formula & space group & case & method & remark & result \\
\hline
MgZn3O4 & C2/m & (100) surface, 11.0 Å film & DFT-PBEsol & - & surface ionization energy 5.95 eV \\
tin monosulfide (SnS) & - & two-dimensional structure, constrained to the SnSe lattice & DFT (r2SCAN) & doubtful: it relaxed to a cell whose proportions differ from the given one's by over 8% & ionization potential 5.19 eV \\